Q: What does DFT-r2SCAN give for In₂GaAlS₆ in #15?
A: The static relative permittivity is 11.2.